crystal  space group  method  result
HfZrCN  #11  MACE-MPA-0 (machine-learned potential)  cell volume V (Z = 2) 98.19 Å³
Mo<sub>5</sub>Pd  #65  DFT-PBEsol  cell volume V 182.5 Å³; number of atoms in the cell 12
RbTcF8  I4mm  DFT-r2SCAN  cell volume V (Z = 2) 302.6 Å³
Hf<sub>4</sub>Zr<sub>3</sub>Ti<sub>3</sub>CuRh  #160  SOGGA  cell volume V (hexagonal axes, 36 atoms) 678.1 Å³; volume per atom 18.84 Å³